Computed values

r2SCAN+U gives Bi2NiAlO6 [R3] an rms thermal displacement of Bi atoms parallel to c at 298 K of 0.072 Å, an rms displacement of Bi perpendicular to c at 298 K of 0.071 Å, an rms thermal displacement of Ni atoms parallel to c at 298 K of 0.070 Å, an rms displacement of Ni perpendicular to c at 298 K of 0.066 Å, an rms thermal displacement of Al atoms parallel to c at 298 K of 0.071 Å and an rms displacement of Al perpendicular to c at 298 K of 0.064 Å. DFT-r2SCAN gives K2Nd2IrO7 [R-3c] an rms thermal displacement of K atoms parallel to c at 298 K of 0.088 Å, an rms displacement of K perpendicular to c at 298 K of 0.128 Å, an rms thermal displacement of Nd atoms parallel to c at 298 K of 0.071 Å, an rms displacement of Nd perpendicular to c at 298 K of 0.080 Å, an rms thermal displacement of Ir atoms parallel to c at 298 K of 0.076 Å and an rms displacement of Ir perpendicular to c at 298 K of 0.062 Å. r2SCAN+rVV10 gives AgAlSiSe4 [I-4] an rms thermal displacement of Ag atoms parallel to c at 298 K of 0.155 Å, an rms displacement of Ag perpendicular to c at 298 K of 0.148 Å, an rms thermal displacement of Al atoms parallel to c at 298 K of 0.104 Å, an rms displacement of Al perpendicular to c at 298 K of 0.111 Å, an rms thermal displacement of Si atoms parallel to c at 298 K of 0.098 Å and an rms displacement of Si perpendicular to c at 298 K of 0.096 Å. r2SCAN+U predicts that SrCo(SeO4)2 [R-3] has an rms thermal displacement of O atoms parallel to c at 298 K of 0.117 Å and an rms displacement of O perpendicular to c at 298 K of 0.106 Å. DFT-r2SCAN gives gadolinium pyrosilicate [C2/m] a root-mean-square displacement of oxygen atoms along a at 298 K of 0.089 Å, an rms displacement of O along the b axis at 298 K of 0.106 Å and an rms thermal displacement of O atoms parallel to c at 298 K of 0.094 Å. r2SCAN+U gives NdCrO3 [Pnma] a root-mean-square displacement of neodymium atoms along a at 298 K of 0.067 Å, an rms displacement of Nd along the b axis at 298 K of 0.063 Å, an rms thermal displacement of Nd atoms parallel to c at 298 K of 0.065 Å, a root-mean-square displacement of chromium atoms along a at 298 K of 0.053 Å, an rms displacement of Cr along the b axis at 298 K of 0.052 Å and an rms thermal displacement of Cr atoms parallel to c at 298 K of 0.053 Å. DFT-r2SCAN gives ordered In0.5Al0.5BO3 [R-3] an rms thermal displacement of In atoms parallel to c at 298 K of 0.059 Å, an rms displacement of In perpendicular to c at 298 K of 0.059 Å, an rms thermal displacement of Al atoms parallel to c at 298 K of 0.061 Å, an rms displacement of Al perpendicular to c at 298 K of 0.056 Å, an rms thermal displacement of B atoms parallel to c at 298 K of 0.070 Å and an rms displacement of B perpendicular to c at 298 K of 0.058 Å. r2SCAN+U gives Li2CrCl4 [C2/m] a root-mean-square displacement of chlorine atoms along a at 298 K of 0.137 Å, an rms displacement of Cl along the b axis at 298 K of 0.119 Å and an rms thermal displacement of Cl atoms parallel to c at 298 K of 0.137 Å.